First-principles data

Task: estimate the r²SCAN+D3(BJ) result for a sheet of Bi3SbTe6 in Cm (1 layer).
Answer: surface ionization energy 5.41 eV

Q: What does GGA-PBEsol give for trigonal intermetallic Pd2AuAgSn in P3m1 (in the Pd2AuInSn lattice)?
A: The resistivity times mean free path, ρλ (along c) is 14.47 10⁻¹⁶ Ω m².